Computed values

Crystal	Space group	Theory	Remark	Result
monoclinic CdCu2GeSe4	Pc	r2SCAN shifted to the HSE06 gap	-	zero-frequency electronic refractive index 3.03; high-frequency relative permittivity 9.18; refractive index at a wavelength of 589 nm 3.19; long-wavelength birefringence 0.054; birefringence value (Δn) at λ = 589 nm 0.313; direct optical absorption onset E_onset at 1 μm⁻¹ 0.95 eV
cubic Cu6InNaO8	Pm-3	r2SCAN	-	electron density-of-states effective mass 2.9 m_0; effective conduction band density of states (300 K) 1.2e+20 per cm³; ΔE to next CB (same spin) 0.01 eV; hole mass 2.4 m_0; hole DOS effective mass 3.4 m_0; effective density of states in the valence band at 300 K 1.5e+20 per cm³
orthorhombic C4H2ClN3O2	Pna21	r2SCAN+rVV10	-	calculated energy band gap 2.80 eV
monoclinic O8V2Zn3	C2/m	PBEsol+U	-	electron effective mass m* 2.23 m_0
tetragonal Al2Co4FeZr	P4/mmm	r2SCAN	the magnetic order is undecided	maximum on-site magnetic moment 2.97 Bohr magnetons; μ0M 0.69 T; modulus of the electron spin polarization P(EF) 100 %; min(E_non-FM) − EFM 3 meV per magnetic atom
hexagonal GaLa6Sn2	P-62m	r2SCAN	-	resistivity–mean free path product along the worst axis 66.5 ×10⁻¹⁶ Ω m²; spin polarization of the current 95 %
orthorhombic CuPd4Ti5	Pmmm	r2SCAN	-	elastic stiffness constant C44 82.0 GPa; elastic stiffness constant C55 29.9 GPa; elastic stiffness constant C66 83.5 GPa
monoclinic CTe5Y6	C2/m	r2SCAN+rVV10	-	average net Bader charge per Y atom 1.65 e; average net Bader charge per C atom -2.57 e; average net Bader charge per Te atom -1.47 e